- TiN (001) on top of Mo2N (100) (anti-anatase type): r2SCAN+rVV10 W_sep 3.82 J/m^2, contact angle θ 0 degrees, interfacial distance 2.13 Å
- RbCuBr2F (space group P21/m): r2SCAN+rVV10 theoretical smallest valence-to-conduction band separation at the same k-point 0.68 eV
- NH4MnPO4·H2O (space group Pnma): r2SCAN+U+rVV10 E_form -1.46 eV/atom
- VCrPbO5 (space group C2/c): r2SCAN+U E_form -2.15 eV/atom
- K3TlSc2O6 (space group C2/m): r2SCAN CBM effective mass 0.68 m_e
- CuIn0.875Ga0.125Se2 (space group I-42d), random alloy: r2SCAN E_form -0.56 eV/atom
- ZnCd2S3 (space group Imm2): r2SCAN κL along a at 300 K (BTE, r2SCAN) 11.01 W m-1 K-1, b-axis lattice thermal conductivity at 300 K from the Boltzmann transport equation with r2SCAN 9.23 W m-1 K-1, r2SCAN BTE lattice thermal conductivity along c at 300 K 10.10 W m-1 K-1, r2SCAN BTE mean free path Λ50 at 50% thermal conductivity accumulation at 300 K 154.5 nm, κL (avg., isotopically pure, 300 K, r2SCAN-BTE) 10.56 W m-1 K-1, fractional four-phonon contribution to the inverse lifetime of heat-carrying phonons at 300 K from Boltzmann transport theory at the r2SCAN level 24.1 %
- Mo4Ta3Ti2(11-21) surface (space group P-3m1): r2SCAN workfunction 4.08 eV
- titanium sesquioxide (space group Pbca): r2SCAN+U theoretical smallest valence-to-conduction band separation at the same k-point 1.24 eV
- NpPb2Tl3Se6 (space group C2/m): r2SCAN+rVV10 highest spin moment in any atom-centred sphere 2.77 μB
- InPd6Sr2Ge (space group C2/m): r2SCAN mean Bader charge on strontium atoms 1.44 e, mean Bader charge on palladium atoms -0.58 e, mean Bader charge on indium atoms 0.34 e, mean Bader charge on germanium atoms 0.23 e
- V3TiLaBa3O12 (space group R-3m), double counting: following, bands: r2scan, kelvin: 600: r2SCAN+DMFT at 600 K, paramagnetic DMFT-calculated electronic gap of the paramagnet 0.0 eV, largest persistent on-site moment along one axis in the paramagnetic DMFT solution 0.87 μB, maximum instantaneous local moment along a single axis (DMFT) 1.69 μB
- CaYZn3 (space group Cmcm): r2SCAN ε2^inter(0.5 eV) 97, ε2^inter(0.75 eV) 39, ε2^inter(1 eV) 29, ε2^inter(1.25 eV) 21, ε2^inter(1.5 eV) 16, ε2^inter(2 eV) 9.0
- YZnPO (space group R-3m), +2.25% shear strain between [1-100] and [11-20]: HSE06 lowest optical phonon frequency at Γ (imaginary shown as negative) 91.01 1/cm
- a-Zn13.4Sn10.5In8.5Ga8.1O59.4: r2SCAN+rVV10 (remark: a learned potential made the glass) specific heat capacity in the harmonic approximation at 100 K 0.185 kJ/(kg K), specific heat capacity in the harmonic approximation at 150 K 0.271 kJ/(kg K), specific heat capacity in the harmonic approximation at 200 K 0.336 kJ/(kg K), specific heat capacity in the harmonic approximation at 250 K 0.384 kJ/(kg K), specific heat capacity in the harmonic approximation at 300 K 0.419 kJ/(kg K), specific heat capacity in the harmonic approximation at 400 K 0.463 kJ/(kg K)
- KTaO3/SrSnO3 on KTaO3(001): a dielectric-dependent hybrid with spin–orbit coupling valence band lineup (KTaO3 measured from SrSnO3) 0.433 eV, theoretical band gap Eg of KTaO3 3.77 eV, theoretical band gap Eg of SrSnO3 4.53 eV